When tetragonal BaTiO3 (space group P4mm) (-2.4% uniaxial strain along [110]) is calculated with DFT (LDA), the energy difference ΔE with respect to the unstrained lattice is 6.906 meV/atom and the stress along the uniaxial loading direction (positive for tension) is -7.371 GPa.

We ran DFT-r2SCAN on Mn3Fe (space group P4/mmm) and found that its elastic shear modulus is 73.6 GPa, its Young modulus is 173 GPa, its negative ratio of transverse to axial strain is 0.18, its density is 6.70 g/cc, its bulk modulus is 88.8 GPa and its universal anisotropy index A^U is 1.1.

When Ba4SiGeO8 (space group Pmn2_1, orthorhombic) (at a pressure of 16 GPa) is calculated with DFT-PBEsol, the calculated E_g is 5.05 eV.

We ran r2SCAN+rVV10 on BiInBa (space group P3m1, trigonal) and found that its energy separation between the two highest valence bands is 1.09 eV.

When Ag2Cs4PAs (space group Amm2, orthorhombic) ((100) plane strained biaxially by -0.8%) is calculated with DFT-r2SCAN, the V/N is 35.8 Å³ per atom.

We ran HSE06+D3 on Be4PoTe3 (space group I-42m, tetragonal) and found that its calculated E_g is 2.18 eV.

When IrSn4 (space group Ccce) (-2% uniaxial strain along [001]) is calculated with DFT-r2SCAN (remark: doubtful), the near-Fermi-level density of states (DOS, window half-width ≈ 0.2 eV) is 0.350 states/eV per atom and the energy difference ΔE with respect to the unstrained lattice is 3.589 meV/atom.

We ran DFT-r2SCAN on Au2Y3Si4 (space group C2/m, monoclinic) and found that its Y-4d N(E_F) per eV per Y atom is 0.74, its Au-5d N(E_F) per eV per Au atom is 0.068 and its Si-3p N(E_F) per eV per Si atom is 0.13.

When an O vacancy in thorium oxyselenide (space group P4/nmm, tetragonal) (at the allowed chemical potentials that minimize its formation energy) is calculated with r2SCAN with HSE06 band edges (remark: further charges may be stable), the formation energy (charge +2, Fermi level at VBM) is -2.13 eV, the formation energy (charge +1, Fermi level at VBM) is -1.34 eV and the formation energy (charge 0, Fermi level at VBM) is 0.14 eV.

When Zr2IrAs (space group P21/m) is calculated with DFT-r2SCAN, the imaginary part of the interband dielectric function at 3 eV is 17 and the imaginary part of the interband dielectric function at 5 eV is 12.

When USb2O6 (space group C2/m, monoclinic) is calculated with r2SCAN+rVV10, the elastic shear modulus is 39.0 GPa, the Young modulus is 92.5 GPa, the negative ratio of transverse to axial strain is 0.18, the density is 7.26 g/cc, the bulk modulus is 41.8 GPa and the universal anisotropy index A^U is 2.5.

We ran r2SCAN with HSE06 band edges on Nb on the Hf site in Hf3GeO8 (space group I-42m, tetragonal) (Wyckoff position 4d (0, 0.5, 0.25)) (remark: further charges may be stable) and found that its (+/0) CTL above the VBM is 3.90 eV, its (+/0) CTL below the CBM is 2.48 eV and its (0/-) CTL above the VBM is 4.45 eV.

When a Se vacancy in Ga2Ag2SeS3 (space group C2, monoclinic) (at the allowed chemical potentials that minimize its formation energy) is calculated with r2SCAN with HSE06 band edges, the formation energy (charge +2, Fermi level at VBM) is 0.42 eV, the formation energy (charge +1, Fermi level at VBM) is 1.94 eV, the formation energy (charge 0, Fermi level at VBM) is 1.81 eV, the formation energy (charge -1, Fermi level at VBM) is 3.28 eV and the formation energy (charge -2, Fermi level at VBM) is 5.19 eV.

When Si on the N site in cubic indium nitride is calculated with DFT-HSE06 (remark: further charges may be stable), the (3+/2+) CTL above the VBM is 0.42 eV, the (3+/2+) CTL below the CBM is 0.05 eV, the (2+/+) CTL above the VBM is 0.45 eV, the (2+/+) CTL below the CBM is 0.02 eV, the (+/0) CTL above the VBM is 0.47 eV and the (+/0) CTL below the CBM is 0.00 eV.

When the In3AuYb3Ge2 (10-10) surface (space group P-62m, hexagonal) (Yb-terminated, with Ge beneath) is calculated with DFT-r2SCAN, the Yb surface-atom displacement along the outward normal, referenced to the slab center is -0.16 Å.

We ran r2SCAN+rVV10 on glassy Si0.93N0.07 (ρ = 2.336 g/cm³) (remark: a learned potential made the glass; this method failed its lab check; its conductivities tend to be low) and found that its thermal conductivity (Allen-Feldman, 600 K) is 0.850 W/m-K.

When FeLi4H6 (space group Im-3m, cubic) is calculated with DFT-r2SCAN, the r2SCAN gap without SOC is 2.08 eV.

When TcAl6 (space group Cmcm) is calculated with DFT-r2SCAN, the elastic modulus c11 is 261 GPa, the elastic modulus c12 is 50.3 GPa, the elastic modulus c13 is 62.2 GPa, the elastic modulus c22 is 225 GPa, the elastic modulus c23 is 76.1 GPa and the elastic modulus c33 is 193 GPa.

When LaSr2NaS4 (space group P2/m, monoclinic) is calculated with r2SCAN+rVV10, the effective hole mass 4° away from the [101] direction is 0.99 m₀, the hole effective mass along the b axis is 1.6 m₀ and the effective hole mass 4° away from the [10−1] direction is 2.7 m₀.

We ran DFT-r2SCAN on Ag2Pd2Sr7 (space group Imm2, orthorhombic) and found that its elastic shear modulus is 10.8 GPa, its Young modulus is 28.5 GPa, its negative ratio of transverse to axial strain is 0.31, its density is 4.52 g/cc, its bulk modulus is 25.3 GPa and its universal anisotropy index A^U is 0.73.

We ran SOGGA on P on the Se site in In2Ba3O5Se (space group P4/mmm, tetragonal) (1 out of 4) and found that its total spin magnetic moment of the cell is 1.002 Bohr magnetons.

We ran TASK on Sc2RbCl7 (space group Cmmm, orthorhombic) (+3% (001) biaxial strain, out-of-plane dimension fixed) and found that its calculated minimum direct band gap is 3.395 eV.

When Zn5Mg (space group P-6m2, hexagonal) is calculated with DFT-HSE06, the near-Fermi-level density of states (DOS, window half-width ≈ 0.2 eV) is 0.217 states/eV per atom.

When Zn4Ni3Sc2 (space group Fmmm, orthorhombic) is calculated with DFT-r2SCAN, the color coordinate L* is 84, the colour parameter a* is 0.00, the yellowness (b*) is 7 and the C* value in CIELAB color space is 7.

We ran DFT-r2SCAN on AlInCu2Pd2Ti2 (space group P-4m2, tetragonal) and found that its DOS at E_F is 0.49 per eV per atom.

We ran r2SCAN+rVV10 on CrSeS (space group P21/m) and found that its unscreened plasma frequency is 3.05 eV, its rms Fermi velocity ⟨v_F²⟩^(1/2) is 3.64 ×10⁵ m/s, its ρ_0λ product is 20.6 ×10⁻¹⁶ Ω m², its lowest plasma frequency ω_p is 2.63 eV, its maximum plasma frequency is 3.67 eV and its ρ × λ (best axis) is 14.5 ×10⁻¹⁶ Ω m².

When the (001) surface of SeS (space group P1) (ending in half a plane of Se over S, Se and Se, from the bulk band edges) is calculated with DFT-HSE06, the E_vac − E_VBM is 5.58 eV.

We ran r2SCAN and r2SCAN+rVV10 on ZnInGaTeSe3 (space group P1) (remark: signs depend on the cell's orientation) and found that its Pockels tensor component r12 is -0.42 pm/V, its Pockels tensor component r33 is 0.42 pm/V, its Pockels tensor component r32 is 0.40 pm/V, its Pockels tensor component r13 is 0.39 pm/V, its Pockels tensor component r31 is -0.29 pm/V and its Pockels tensor component r53 is -0.22 pm/V.

We ran DFT-r2SCAN on Pb3Cd3S2Se4 (space group P-3m1) and found that its elastic constant C13 is 46.76 GPa, its elastic constant C33 is 95.33 GPa, its elastic constant C44 is 34.13 GPa, its Poisson's ratio (Hill) is 0.303, its longitudinal sound velocity v_l (polycrystalline) is 3.699 km s⁻¹ and its v_t (polycrystal) is 1.967 km s⁻¹.

We ran PET-OMat-S+D3(BJ) (machine-learned potential) on InGa7Te2Se6 (space group P3m1) and found that its V/N is 26.4 Å³ per atom.

We ran r2SCAN+rVV10 on Ge3As4 (space group P-43m, cubic) and found that its density is 5.33 g/cc, its formation energy with respect to competing phases is 47 meV/atom and its E_coh is 3.50 eV/atom.

We ran DFT-r2SCAN on Sn4CuFeSr2 (space group Amm2, orthorhombic) and found that its V/N is 25.8 Å³ per atom.